At the DFT (r2SCAN) level, ordered Sn1.5Si1.5Pb (P3m1, no. 156) (+0.5% biaxial strain in the (10-10) plane) (remark: doubtful: differences from other cells or methods may come from unequal k-meshes, smearings or other settings) shows a lowest zone-center optical phonon frequency (negative if imaginary) of 31.57 cm^-1.
According to DFT (r2SCAN), Pd5Bi3 (Cmcm, no. 63) has a number of electrons in occupied 4d states per Pd atom of 9.4, an occupied Pd 4d band centre relative to E_F of -2.72 eV, a number of electrons in occupied 6s states per Bi atom of 1.8, an occupied Bi 6s band centre relative to E_F of -10.94 eV, a number of electrons in occupied 6p states per Bi atom of 3.0 and an occupied Bi 6p band centre relative to E_F of -3.74 eV.
At the r²SCAN+U and HSE06 level, SrLaFeSnO6 (Pc, no. 7) shows a maximum longitudinal piezoelectric modulus e of 0.40 C/m2, a maximum longitudinal piezoelectric strain coefficient of 1.9 pC/N, a highest shear-mode piezoelectric charge coefficient of 2.8 pC/N, an absolute hydrostatic piezoelectric constant d_h of 0.8 pC/N, an effective g_33 along the optimum direction of 10.1 mV m/N and a maximum thickness-mode electromechanical coupling coefficient k_t² of 0.3 %.
According to DFT (r2SCAN), HgP2 (Pna21) (-0.75% uniaxial strain along [001]) (remark: without LO-TO splitting) has a highest-frequency Γ mode without LO–TO splitting of 464 cm^-1.
At the r²SCAN+rVV10 level, Sr2OTe (Cmcm, no. 63) shows a density of states effective mass for electrons of 0.41 m_e, an effective density of states for electrons at T = 300 K of 6.6e+18 cm^-3, a splitting between the lowest and second-lowest conduction bands of 0.27 eV, a m_h* of 0.46 m_e, an effective hole mass for density of states calculations of 0.78 m_e and a N_v at 300 K of 1.7e+19 cm^-3.
According to DFT (r2SCAN), BeInAlSe4 (I-4, no. 82) has a formation energy from the elements of -0.9 eV/atom.
At the r²SCAN+U+rVV10 level, C10H22CoN4O16P4 (P-1, no. 2) shows a mean Bader charge on nitrogen atoms of -1.35 e, a mean Bader charge on hydrogen atoms of 0.41 e, a mean Bader charge on cobalt atoms of 1.51 e, a mean Bader charge on carbon atoms of 0.33 e, a mean Bader charge on phosphorus atoms of 3.61 e and a mean Bader charge on oxygen atoms of -1.43 e.
According to G0W0@r²SCAN, Ni2In3 (P-3m1, no. 164) has an inelastic lifetime τ of 2 eV electrons in the G0W0 approximation of 11.2 fs, an electron λ_inel (2 eV, G₀W₀) of 10.8 nm, an electron λ_inel (5 eV, G₀W₀) of 3.9 nm, a G0W0 hole lifetime at 2 eV of 5.2 fs and a hole IMFP at 2 eV (G0W0) of 0.6 nm.
At the DFT (r2SCAN) level, MgCdInBi (Pmmm, no. 47) (-1.6% uniaxial strain along [001]) (remark: without LO-TO splitting) shows a highest-frequency Γ mode without LO–TO splitting of 168 cm^-1.
At the r²SCAN+U level, spinel manganous ferrite (at 300 K) shows a median MFP of heat-carrying phonons of 120 nm, a median v_g (heat carriers) of 3.6 km/s and a median phonon lifetime (heat-carrying modes) of 30 ps.
According to r²SCAN+rVV10, RbPrSeS (R3m, no. 160) (remark: 4f levels left out) has a formation energy relative to the convex hull of 4 meV atom⁻¹ and a density ρ of 4.50 g/cm^3.
According to r²SCAN+U, AuV3O6 (C2/m, no. 12) has a density ρ of 6.83 g/cm^3, a ΔE vs. competing phases of 42 meV atom⁻¹ and a N(E_F) of 0.08 per eV per atom.
According to DFT (r2SCAN), La2Pt5B (I4mm, no. 107) has a second-order elastic constant C11 of 222 GPa, a second-order elastic constant C12 of 98.0 GPa, a second-order elastic constant C13 of 113 GPa, a second-order elastic constant C33 of 198 GPa, a second-order elastic constant C44 of 23.0 GPa and a second-order elastic constant C66 of 41.6 GPa.
At the r²SCAN+U level, MnBPO4(OH)2 (P3121, no. 152) shows a density of states effective mass for electrons of 0.35 m_e, an effective density of states for electrons at T = 300 K of 5.3e+18 cm^-3, an E(next same-spin CB) − E(lowest CB) of 0.50 eV, an energy distance to the bottom of the conduction band of opposite spin of 0.10 eV, a m_h* of 39 m_e and an effective hole mass for density of states calculations of 11 m_e.
According to GW (G0W0@r²SCAN), MgSn2O5 (Cmcm, no. 63) has a calculated electronic band gap of 4.4 eV.
According to DFT (r2SCAN), a (101)-oriented surface of Sc2MoO6 (P42/mnm, no. 136) (ScO-terminated, with O beneath, from the bulk band edges) has a surface IP of 7.1 eV.
According to DFT (r2SCAN), CaNbRu2 (P4/mmm) has a bare intraband plasma frequency ħω_p of 5.16 eV, a smallest principal value of unscreened ħω_p of 4.35 eV, an energy of the lowest plasmon mode of 11.27 eV, an absorptance averaged over the solar spectrum in the opaque limit of 43 %, a visible light transmission (VLT) through a 10 nm film of 17 % and a hyperbolic window width of 0.00 eV.
According to r²SCAN + SOC, p-type conduction in Sb2SeS2 (C2/m, no. 12) (remark: The undoped crystal's own electrons and holes change the coefficient by 10 μV/K or more up to 10¹⁸ per cm³ at 900 K, and the second set's often at heavier doping and lower temperature too. Those values hang on the gap, and on giving electrons and holes the same relaxation time. r2SCAN usually makes a gap too narrow. HSE06 gives these bands a gap of 1.36 eV) has a maximum power factor per unit relaxation time (PF/τ) at 300 K of 10 ×10¹⁰ W/(m K² s), a maximum power factor per unit relaxation time (PF/τ) at 600 K of 25 ×10¹⁰ W/(m K² s) and a maximum power factor per unit relaxation time (PF/τ) at 900 K of 36 ×10¹⁰ W/(m K² s).
At the HSE06 + SOC level, n-type carriers in Y3In3TiS8 (R-3m, no. 166) shows a maximum power factor per unit relaxation time (PF/τ) at 300 K of 4.2 ×10¹⁰ W/(m K² s), a maximum power factor per unit relaxation time (PF/τ) at 600 K of 12 ×10¹⁰ W/(m K² s) and a maximum power factor per unit relaxation time (PF/τ) at 900 K of 21 ×10¹⁰ W/(m K² s).
According to r²SCAN+U, Co3(C2O4)(SeO3)2 (C2/m, no. 12) has an average Bader volume per Co atom of 9.6 Å3, an average Bader volume per C atom of 5.3 Å3, an average Bader volume per Se atom of 16.2 Å3 and an average Bader volume per O atom of 13.7 Å3.
According to hybrid DFT (HSE06), AuHg2InS4 (Pmn21) has a formation energy from the elements of -0.3 eV/atom.
According to hybrid DFT (HSE06), Na2HfSi4O11 (C2/c) has a calculated E_g^dir of 6.54 eV, a calculated electronic band gap E_g with SOC included of 6.45 eV and a calculated minimum direct band gap with spin-orbit coupling of 6.54 eV.
According to DFT (r2SCAN), LaFe6Pt2InSb24 (R-3, no. 148) has a formation energy from the elements of -0.2 eV/atom.
According to DFT (r2SCAN), Zn3MnVN4 (C2, no. 5) has a density ρ of 5.52 g/cm^3, a ΔE vs. competing phases of 68 meV atom⁻¹, a cohesive energy (E_coh) of 3.96 eV/atom and a N(E_F) of 0.07 per eV per atom.